| compound | space group | functional | result |
|---|---|---|---|
| Zr2SrBaO6 | P4/mmm, No. 123 | MACE-MPA-0+D3(BJ) (machine-learned potential) | unit cell volume (10 atoms) 148.5 Å³ |
| Ca2BaSi6 | R-3, No. 148 | r²SCAN | unit cell volume (hexagonal axes) 620.5 Å³; number of formula units Z 3; volume per atom 22.98 Å³ |
| Ni2Mo3O8 | P63mc | r2SCAN+U | unit cell volume (26 atoms) 283.9 Å³ |
| SiS2 | P2_1/c, No. 14 | optB86b-vdW | unit cell volume (12 atoms) 273.1 Å³ |
| Cr2Nb2C3 | Cmcm, No. 63 | r²SCAN | unit cell volume (Z = 4) 303.0 Å³; volume per atom 10.82 Å³ |
| Sc2InN3 | P-3m1 | r2SCAN0 | unit cell volume (6 atoms) 70.16 Å³ |
| SnIn4Sb | P4mm, No. 99 | r²SCAN | unit cell volume (6 atoms) 166.7 Å³ |
| Ni3Sn-type Rh3Mo | - | HSE | unit cell volume (8 atoms) 109.9 Å³; volume per atom 13.74 Å³ |
| Ga2Sc | P6/mmm, No. 191 | PET-MAD-S 1.6 (machine-learned potential) | unit cell volume (3 atoms) 52.45 Å³ |
| CuNaKP2O7 | P2_1/c, No. 14 | r2SCAN+U | unit cell volume 658.1 Å³; number of atoms in the cell 48; volume per atom 13.71 Å³ |
| Zr3Nd2O9 | P-1, No. 2 | r²SCAN | unit cell volume (28 atoms) 367.4 Å³ |
| NbNiYO5 | P1, No. 1 | r2SCAN+U | unit cell volume 750.1 Å³; number of formula units Z 8 |
| HfVSiN | R3m, No. 160 | PET-MAD-S 1.6 (machine-learned potential) | unit cell volume (hexagonal axes) 158.1 Å³; number of atoms in the cell 12 |
| CoV5Si2 | P-4m2, No. 115 | r²SCAN | unit cell volume (8 atoms) 98.40 Å³ |
| Cd3Pb3S2Se4 | P4mm, No. 99 | rev-vdW-DF2 | unit cell volume 314.2 Å³; number of formula units Z 1; volume per atom 26.18 Å³ |
| PtPd2Fe | Pmmm, No. 47 | SevenNet-l3i5 (machine-learned potential) | unit cell volume (Z = 1) 58.57 Å³ |